Simulation summary

crystal; space group; system; theory; remark; result
Zr2WVC4; R3m; (11-20) surface, 7.9 Å film; HSE12s; -; electron work function 3.5 eV
I4/mmm Ca4As2O(101) on P-3m1 Ag2BaS2(10-11); -; -; r2SCAN+rVV10; -; "W_sep 1.29 J/m²; shortest film–substrate distance 2.66 Å; interfacial dipole energy -0.30 eV"
GeSi7; P-43m; (100) surface, ending in 2 Si over 2 Si and 2 Si, from the bulk band edges; HSE06 hybrid DFT; -; surface electron affinity 4.1 eV
YMg2Pt4Al; R-3m; -; r2SCAN meta-GGA; metallic, and in good metals electrons carry most of the heat; "bulk modulus divided by modulus of rigidity 3.71; speed of longitudinal sound waves 3.79 km/s; transverse sound velocity 1.69 km/s; average acoustic velocity 1.90 km/s; T_D 221 K; minimal lattice thermal conductivity (k_min) 0.60 W m-1 K-1"
MoF5; C2/m; -; r2SCAN+U+rVV10; -; "mean net atomic charge of Mo from Bader analysis 2.99 e; mean net atomic charge of F from Bader analysis -0.60 e"
Sc3La2Si4; P21/c, no. 14; -; r2SCAN meta-GGA; -; worst-axis resistivity scaling figure of merit ρ_0 × λ 37.0 ×10⁻¹⁶ Ω m²
Ga5Ba5Sb; P-6m2, no. 187; -; r2SCAN meta-GGA; -; density of electronic states at ε_F 0.23 per eV per atom
Mo2YCsO8; P2/c, no. 13; free carriers (electrons); r2SCAN with spin–orbit coupling; -; "S at carrier concentration 1e+18 cm⁻³ and T = 300 K -653 uV/K; S at carrier concentration 1e+19 cm⁻³ and T = 300 K -455 uV/K; S at carrier concentration 1e+20 cm⁻³ and T = 300 K -261 uV/K; S at carrier concentration 1e+21 cm⁻³ and T = 300 K -101 uV/K"
FeCu3La2Sr2O10; Pbam, no. 55; -; r2SCAN+U; -; density of electronic states at ε_F 0.15 per eV per atom
ordered PdGa0.75Al0.25; R3, no. 146; -; r2SCAN meta-GGA; -; worst-axis resistivity scaling figure of merit ρ_0 × λ 18.1 ×10⁻¹⁶ Ω m²
zirconyl fluoride; Pca21, no. 29; -; r2SCAN+rVV10 and r2SCAN; -; "electron polaron coupling constant α 6.96; hole polaron coupling constant (Froehlich alpha) 6.57; average longitudinal optical (LO) phonon energy 66 meV"
BaZn2As2O8; P21/c, no. 14; Cr dopant on a Zn site (CrZn), 4e position (0.08, 0.69, 0.06), grown under conditions most conducive to this defect; r2SCAN with HSE06 band edges; further charges may be stable; defect formation energy at the valence band maximum (q = -2) 10.79 eV
(001)-oriented scheelite cerium niobate surface; -; 11.2 Å slab; DFT (PBEsol); -; "N(E) within ~0.2 eV of E_F 1.352 states/eV per atom; near-E_F spin polarization 98.67 %; highest spin moment of any atom 0.937 μ_B"
Tl3PuS3; P21/m; -; r2SCAN+rVV10 shifted to the HSE06 gap; -; "computed onset energy in excess of the band gap E_g 0.44 eV; absorption threshold for vertical transitions at α = 10 μm⁻¹ 2.98 eV; α_direct at λ = 589 nm 4.0 per μm; theoretical maximum power conversion efficiency of a 0.5 μm thick solar cell from direct absorption 20.1 %"
I4/mcm Mo2B(101) on R-3m PdCoO2(01-15); -; -; r2SCAN+rVV10; -; "W_sep 4.30 J/m²; shortest film–substrate distance 2.02 Å; V_CPD -0.22 eV"
cadmium diarsenide; P-3m1, no. 164; -; DFT (PBEsol); -; cell volume per atom 21 Å³ per atom
Fe5(PO4)2(P2O7)2; P21; -; r2SCAN+U; -; "onset of opposite-spin states below the top of the valence band 1.14 eV; conduction band edge splitting ΔE_c between spin channels 0.26 eV"
TiTl2O3; Pnma, no. 62; -; r2SCAN meta-GGA; -; formation energy from the elements -2.1 eV atom⁻¹
ordered Mg0.6Zn0.4Se; I-4m2, no. 119; -; r2SCAN meta-GGA; -; cell volume per atom 25 Å³ per atom
Al12LaO19; P63mc, no. 186; -; r2SCAN meta-GGA; -; "elongation of the Wulff polyhedron 1; Wulff shape flatness 1.63; fractional area of the dominant set of symmetry-equivalent faces on the Wulff polyhedron 53 %; area-weighted mean surface energy from the Wulff construction 0.841 J/m²; ΔE_f (5 nm particle) -3.183 eV atom⁻¹"
TiCuBiO4; Cmme, no. 67; -; r2SCAN+rVV10; -; "mass per unit volume 6.68 g cm⁻³; decomposition energy ΔE_d (compound minus competing phases) 137 meV atom⁻¹; atomisation energy per atom 5.23 eV atom⁻¹"
InMnSi; P4/nmm, no. 129; -; r2SCAN meta-GGA; -; cell volume per atom 17 Å³ per atom
LaCaPTe; R3m, no. 160; -; r2SCAN+rVV10 and r2SCAN; signs depend on the cell's orientation; "d15 coefficient -3.5 pC/N; d22 coefficient 1.0 pC/N; d31 coefficient -1.3 pC/N; d33 coefficient 2.5 pC/N"
SnRuCa; P4/nmm, no. 129; 119Sn nuclear gamma resonance (NGR) spectrum; r2SCAN meta-GGA; -; "Sn Mössbauer isomer shift with respect to CaSnO3 or SnO2 1.69 mm/s; quadrupole splitting ΔE_Q of Sn -0.09 mm/s; V_zz at the Sn nucleus 1.12 ×10²¹ V/m²; quadrupole asymmetry parameter for tin 0.00"
beta-sodium bisulfate; -; free carriers (electrons); r2SCAN with spin–orbit coupling; -; "S at carrier concentration 1e+18 cm⁻³ and T = 600 K -506 uV/K; S at carrier concentration 1e+19 cm⁻³ and T = 600 K -310 uV/K; S at carrier concentration 1e+20 cm⁻³ and T = 600 K -133 uV/K"
AgPt3Sr4; Pmm2, no. 25; -; r2SCAN meta-GGA; -; "optical absorption per unit volume of a small spherical particle in water between 400 and 700 nm 18 μm²/μm³; optical absorption per unit volume of a small spherical particle in water between 700 and 1350 nm 6.7 μm²/μm³"
Ir2RuLa6Cl3; C2/m, no. 12; -; r2SCAN+rVV10; -; "unscreened free-electron (Drude) plasma energy 2.54 eV; minimum principal-axis bare plasma energy ħω_p,min 0.74 eV; energy of the lowest-lying plasmon 10.96 eV; solar absorptance α_s (opaque) 60 %; visible light transmittance of a 10 nm film 47 %; bandwidth of hyperbolic dispersion 0.08 eV"
Zn2PtRh; P4/mmm, no. 123; -; r2SCAN meta-GGA; metallic, and in good metals electrons carry most of the heat; "bulk modulus divided by modulus of rigidity 2.62; speed of longitudinal sound waves 4.78 km/s; transverse sound velocity 2.40 km/s; average acoustic velocity 2.70 km/s; T_D 336 K; minimal lattice thermal conductivity (k_min) 0.93 W m-1 K-1"
ordered Zr0.75Ti0.25O2; Cmmm, no. 65; -; vdW-DF3-opt2; -; "computed widest DOS gap near the Fermi level E_F 2.579 eV; computed energy gap between occupied and unoccupied states 2.579 eV"
BiPO4; P21/m; F on O's site, site 2e at 0.37 0.25 0.6; DD-RSH-CAM; -; "(-/+) charge transition level above the VBM 5.01 eV; (-/+) charge transition level below the CBM 1.55 eV"
CdMgSeTe; I212121; -; DFT (PBEsol); -; "v_t (polycrystal) 1.705 km/s; Θ_D (elastic) 183.3 K"
ZnGd2O4; C2/m, no. 12; -; r2SCAN meta-GGA; -; "elastic modulus c44 32.8 GPa; elastic modulus c55 61.1 GPa; elastic modulus c66 72.2 GPa; elastic modulus c15 -39.0 GPa; elastic modulus c25 -23.8 GPa; elastic modulus c35 -18.0 GPa"